La6AlTe5 [C2/m] by r²SCAN+rVV10 → 5d orbital population per La atom (occupied states) 2.1, normalized first moment of the occupied La 5d projected density of states about EF -2.64 eV, 4f orbital population per La atom (occupied states) 0.2, normalized first moment of the occupied La 4f projected density of states about EF -2.02 eV, 3p orbital population per Al atom (occupied states) 2.3, normalized first moment of the occupied Al 3p projected density of states about EF -0.87 eV